Computed values

We ran HSE on a (110)-oriented surface of Ga$_{2}$Se$_{3}$ in I4$_{1}$md (terminated by half a plane of Ga$_{2}$Se$_{2}$, with Se beneath, from the bulk band edges) and found that its surface electron affinity is 3.23 eV.

We ran HSE on a (001)-oriented surface of MgSiAsP in Cc (terminated by half a plane of MgSi, with AsP beneath, from the bulk band edges) and found that its surface electron affinity is 3.23 eV.

We ran HSE on a (33$\bar{1}$)-oriented surface of HgCd$_{2}$Te$_{3}$ in Cc (HgCd$_{2}$Te$_{3}$-terminated, with HgCd$_{2}$Te$_{3}$ beneath, from the bulk band edges) and found that its surface electron affinity is 4.56 eV.

We ran r²SCAN on a (001)-oriented surface of YMoN$_{3}$ in C2/c (N-terminated, with 2 N beneath, from the bulk band edges) and found that its surface electron affinity is 4.52 eV.

When a (221)-oriented surface of CrO in Cccm (terminated by half a plane of Cr, with O beneath, from the bulk band edges) is calculated with HSE, the surface electron affinity is 2.39 eV.

We ran HSE on the (100) surface of Rb3NaTiO4 in P21/c (ending in Rb over O, from the bulk band edges) and found that its surface electron affinity is -0.74 eV.

We ran GGA-PBEsol on a (11$\bar{2}$0)-oriented surface of CaZnAsH in R$\bar{3}$m (slab thickness = 8.2 Å) and found that its surface electron affinity is 2.94 eV.

When a (110)-oriented surface of MgC$_{2}$ in P4$_{2}$/mnm (slab thickness = 5.5 Å) is calculated with GGA-PBEsol, the surface electron affinity is 3.35 eV.

We ran r2SCAN+D4 on a (010)-oriented surface of Sr$_{2}$Bi$_{2}$O$_{2}$Te$_{3}$ in C2/m (slab thickness = 4.2 Å) and found that its surface electron affinity is 3.09 eV.

When a (10$\bar{1}$1)-oriented surface of CoAs$_{2}$O$_{6}$ in P$\bar{3}$1m (O-terminated, with O and As beneath, from the bulk band edges) is calculated with HSE, the surface electron affinity is 4.48 eV.

When a (110)-oriented surface of SnGeS$_{3}$ in P2$_{1}$/c (Sn-terminated, with S beneath, from the bulk band edges) is calculated with HSE, the surface electron affinity is 3.06 eV.

When a (11̄0) slab of C₂₀H₂₆MnN₄O₁₂S₂ in P1̄ (outermost layer H (out of MnC₂H₄N₂O₄), subsurface C (out of C₄O), HN (out of H₂N), C (out of CH₂), H (out of HO₂), C (out of CH) and CH, from the bulk band edges) is calculated with HSE, the surface electron affinity is 3.63 eV.

When a (100)-oriented surface of Ba$_{2}$TaMoO$_{6}$ in Fm$\bar{3}$m (TaMoO$_{4}$-terminated, with Ba$_{2}$O$_{2}$ beneath, from the bulk band edges) is calculated with r2SCAN+U, the surface electron affinity is 2.44 eV.

When the (210) surface of ZnBe3Te4 in P-43m (ending in half a plane of Be over Te, from the bulk band edges) is calculated with HSE, the surface electron affinity is 3.03 eV.

When a (100)-oriented surface of Ti$_{2}$Mn$_{2}$CoIrSi$_{2}$ in P$\bar{4}$m2 (TiMnCoSi-terminated, with TiMnIrSi beneath, from the bulk band edges) is calculated with HSE, the surface electron affinity is 3.23 eV.

When a (011)-oriented surface of AgInSeS in I2$_{1}$2$_{1}$2$_{1}$ (S-terminated, with In beneath, from the bulk band edges) is calculated with r2SCAN+rVV10, the surface electron affinity is 5.27 eV.

When a (10$\bar{1}$4)-oriented surface of Ba$_{4}$Ir$_{3}$TaO$_{12}$ in R$\bar{3}$m (terminated by half a plane of Ba$_{2}$O$_{2}$, with Ir beneath, from the bulk band edges) is calculated with HSE, the surface electron affinity is 2.56 eV.

When the (110) surface of chalcopyrite AgInSe2 in I-42d (ending in AgInSe2 over AgInSe2, from the bulk band edges) is calculated with HSE, the surface electron affinity is 5.02 eV.

We ran HSE on the (110) surface of TaNiGa in F-43m (ending in half a plane of TaNiGa over TaNiGa, from the bulk band edges) and found that its surface electron affinity is 4.09 eV.

When a (11$\bar{2}$0)-oriented surface of KNaCu$_{2}$Te$_{2}$ in P$\bar{3}$m1 (slab thickness = 11.0 Å) is calculated with PBEsol+D3(BJ), the surface electron affinity is 2.91 eV.

We ran r²SCAN on the (111) surface of double perovskite Ba2YBiO6 in Fm-3m (ending in half a plane of Bi over BaO3, from the bulk band edges) and found that its surface electron affinity is 2.04 eV.

We ran r²SCAN on a (011)-oriented surface of orthorhombic MgB$_{12}$C$_{2}$ (terminated by 2 B, with Mg beneath, from the bulk band edges) and found that its surface electron affinity is 3.00 eV.

When a (100)-oriented surface of Sr$_{2}$P$_{4}$O$_{12}$·6H$_{2}$O in P$\bar{1}$ (Sr-terminated, with O beneath, from the bulk band edges) is calculated with HSE, the surface electron affinity is 0.57 eV.

When a 2D form of PdN$_{2}$O$_{6}$ in P2$_{1}$/c (thickness 1 layer) is calculated with HSE, the surface electron affinity is 4.67 eV.